DFT results

| Crystal | Space group | Method | Remark | Result |
|---|---|---|---|---|
| CdMgS2 (cadmium magnesium sulfide) | P3m1 | PBE | - | volume of the unit cell 98.22 Å³; number of atoms in the cell 4; volume per atom 24.55 Å³ |
| PdHf2Te2 (palladium hafnium telluride) | I4/mmm | r²SCAN | - | conventional cell volume (10 atoms) 240.8 Å³ |
| K3O4F | I4/mmm | AM05 | - | unit cell volume (16 atoms) 286.0 Å³ |
| PbZrN2 (lead zirconium nitride) | R-3m | HISS | - | cell volume (hexagonal axes, Z = 3) 174.4 Å³; volume per atom 14.53 Å³ |
| CuBe4O5 (copper beryllium oxide) | P-4m2 | r2SCAN+U | - | volume of the conventional unit cell 151.2 Å³; number of formula units Z 2 |
| CaMg2N2 (calcium magnesium nitride) | P-3m1 | vdW-DF3-opt2 | - | volume of the unit cell (5 atoms) 65.30 Å³ |
| BaTiO3 (barium titanium oxide) | C2221 | rigid-ion Morse (force field) | doubtful | volume of the unit cell (Z = 12) 798.7 Å³ |
| SiSn | P-3m1 | r²SCAN | - | volume of the conventional unit cell 217.0 Å³; number of atoms in the cell 8 |
| VWC2 (vanadium tungsten carbide) | Pmm2 | PBE | - | unit cell volume (Z = 1) 39.85 Å³ |
| Sb2SeTe2 | Cm | PBE | - | cell volume (Z = 4) 655.1 Å³; volume per atom 32.76 Å³ |
| intermetallic Au2CuSn3 | Cm | r²SCAN | - | cell volume (Z = 4) 517.7 Å³; volume per atom 21.57 Å³ |
| intermetallic ZrCu4Cd | F-43m | PBEsol | - | unit cell volume (Z = 4) 336.6 Å³ |
| intermetallic Ti3MoCu2 | P-3m1 | vdW-DF-cx | - | unit-cell volume (6 atoms) 86.78 Å³; volume per atom 14.46 Å³ |
| Hf3Ni2Si3 (hafnium nickel silicide) | Cmcm | r²SCAN | - | unit-cell volume 481.9 Å³; number of formula units Z 4 |
| Ba2H2B2O5(OH)2 | C2 | r2SCAN+rVV10 | - | cell volume V (Z = 2) 303.0 Å³ |
| CaNpF6 (calcium neptunium fluoride) | Fm-3m | r²SCAN | - | volume of the conventional unit cell 691.8 Å³; number of atoms in the cell 32 |
| pyrite-type GeN2 | - | SevenNet-l3i5 (machine-learned potential) | - | volume of the conventional unit cell 107.5 Å³; number of atoms in the cell 12 |
| V3MoC4 (vanadium molybdenum carbide) | Imma | PBEsol | - | unit cell volume (32 atoms) 292.0 Å³ |
| La4CICl4 | C2/m | r2SCAN+rVV10 | - | volume of the unit cell (Z = 2) 602.2 Å³ |
| CdSeO3 | Pnma | r²SCAN | - | volume of the conventional unit cell (20 atoms) 272.6 Å³ |
| HfWZr2Si4 (hafnium tungsten zirconium silicide) | Pm | PET-OMAD-S (machine-learned potential) | - | unit cell volume 129.6 Å³; number of atoms in the cell 8 |
| TmB18C3 | Imm2 | r²SCAN | - | unit cell volume (Z = 4) 673.2 Å³ |
| PbPtF6 | R-3m | BEEF-vdW | - | cell volume V (hexagonal axes, Z = 3) 357.5 Å³; volume per atom 14.90 Å³ |
| Mg2CuAlSe4 (magnesium copper aluminum selenide) | I-42m | HSE06 | - | unit cell volume (16 atoms) 386.2 Å³; volume per atom 24.14 Å³ |